## Li2ReI6 (P-31m)
hybrid DFT (HSE06) results
remark: not the ground state
magnetic moment: 3.00 μB per formula unit